Simulation summary

At the DFT (r2SCAN) level, the (111) surface of C15 CaPt2 (space group Fd-3m) (ending in half a plane of Pt over Ca) shows a surface energy σ of 1.40 J m-2.

According to DFT (r2SCAN), the (110) surface of Sc<sub>2</sub>RhZn intermetallic (space group Fm-3m, cubic) (4.6 Å slab) has a surface energy σ of 1.31 J m-2.

At the r2SCAN+rVV10 level, ZnInAsTe(11-20) surface (space group R3m, rhombohedral) shows a surface energy σ of 0.58 J m-2.

According to PET-OMat-S (machine-learned potential), the (100) surface of PtPdZn4 (space group C2/m) (4.1 Å film) has a surface energy σ of 0.88 J m-2.

According to DFT (r2SCAN), the (111) surface of Y<sub>16</sub>CuZn<sub>7</sub>S<sub>32</sub> (yttrium copper zinc sulfide) (space group P-43m, cubic) has a surface energy σ of 0.72 J m-2.

At the DFT (r2SCAN) level, the (105) surface of Ta<sub>2</sub>Ge (tantalum germanide) (space group I4/mmm, tetragonal) shows a surface energy σ of 1.96 J m-2.

According to DFT (r2SCAN), the (2-1-12) surface of ZrSn<sub>2</sub>O<sub>6</sub> (zirconium tin oxide) (space group P-31m, trigonal) has a surface energy σ of 1.36 J m-2.

According to PET-MAD-S 1.6 (machine-learned potential), the (100) surface of AuAg<sub>5</sub>Zn<sub>6</sub> intermetallic (space group C2/m, monoclinic) (6.8 Å slab) (remark: doubtful) has a surface energy σ of 0.93 J m-2.